Nb2Tl [I4/mmm] by r2SCAN-L -> density of states N(E) averaged over approximately E_F ± 0.2 eV 0.781 states/eV per atom, average Fermi velocity 3.558 10⁵ m/s
ZrTiSi [P4/nmm] by r2SCAN -> density of states N(E) averaged over approximately E_F ± 0.2 eV 0.826 states/eV per atom, Drude plasma energy ħω_p averaged over directions 3.713 eV, unscreened plasma energy in the basal plane 4.162 eV, bare c-axis plasma frequency ω_p,c 2.591 eV, orientationally averaged ρλ figure of merit 12.30 10⁻¹⁶ Ω m², in-plane ρλ product 9.926 10⁻¹⁶ Ω m²
Mg6Pt5Ag, (001) film, about 14 Å thick ({101} on the underlying tetragonal axes), with In for the outermost Mg by LDA -> density of states N(E) averaged over approximately E_F ± 0.2 eV 0.301 states/eV per atom
SrAgZn [P4/nmm], same cell size and shape as SrPtZn by PBEsol -> density of states N(E) averaged over approximately E_F ± 0.2 eV 0.562 states/eV per atom, Drude plasma energy ħω_p averaged over directions 4.950 eV, unscreened plasma energy in the basal plane 5.601 eV, bare c-axis plasma frequency ω_p,c 3.281 eV, orientationally averaged ρλ figure of merit 13.96 10⁻¹⁶ Ω m², in-plane ρλ product 11.28 10⁻¹⁶ Ω m²
Cd4SnS5 [I4/mmm], P = 2 GPa by r2SCAN -> density of states N(E) averaged over approximately E_F ± 0.2 eV 0.085 states/eV per atom
Sc3PtCu2Al3 [P-62m] by PBEsol -> density of states N(E) averaged over approximately E_F ± 0.2 eV 0.561 states/eV per atom
Ti3Cu [Pm-3m] by r2SCAN -> density of states N(E) averaged over approximately E_F ± 0.2 eV 1.602 states/eV per atom, average Fermi velocity 1.619 10⁵ m/s
(110) AgCu6 surface [Immm], d_slab = 4.2 Å by SG4 (remark: doubtful) -> density of states N(E) averaged over approximately E_F ± 0.2 eV 0.357 states/eV per atom
Mo2CrPdN [P4/mmm] by MN15-L (remark: doubtful) -> density of states N(E) averaged over approximately E_F ± 0.2 eV 0.791 states/eV per atom, spin polarization near the Fermi level 21.87 %, max. atomic spin moment m_s 2.984 μB
SrMgNi4Sn2 [R-3m] by OFR2 -> density of states N(E) averaged over approximately E_F ± 0.2 eV 0.609 states/eV per atom
Ti2VMo2 [R-3m] by PBEsol -> density of states N(E) averaged over approximately E_F ± 0.2 eV 1.267 states/eV per atom, Hill shear modulus 53.47 GPa, polycrystalline Young's modulus (Hill) 146.2 GPa, second-order elastic constant C11 248.2 GPa, second-order elastic constant C12 155.7 GPa, second-order elastic constant C13 142.5 GPa
PdNi3S4 [P-43m] by optB88-vdW+SOC -> density of states N(E) averaged over approximately E_F ± 0.2 eV 0.908 states/eV per atom